Simulation summary

Within r2SCAN, Ru2PdAl3 (Cmmm) is found to have a Ru 4d contribution to N(EF) in states per eV per Ru atom of 0.33, a Pd 4d contribution to N(EF) in states per eV per Pd atom of 0.068 and an Al 3p contribution to N(EF) in states per eV per Al atom of 0.10.